DFT results

At the derived from HSE06, and from the study of self-trapping (r2SCAN+rVV10, with the carrier's self-interaction removed), with any spin-orbit correction level, Hf(CN2)2 [Pbcn] shows a calculated band gap, with any spin-orbit shift, less the depth of the self-trapped hole's level of 3.18 eV.